Computed values

| Crystal | Symmetry | Functional | Result |
|---|---|---|---|
| gamma-TiCu | P4/nmm | PBEsol | cell volume (Z = 2) 55.31 Å³ |
| rhombohedral CaZr₂Zn₉ | R3̄m, rhombohedral | r²SCAN | conventional cell volume (hexagonal axes, 36 atoms) 601.2 Å³ |